| Formula | Space group | Method | Total spin moment per formula unit [μB] |
|---|---|---|---|
| Ba2SrO3 | I4/mmm, tetragonal | r2SCAN+rVV10 | 0.00 |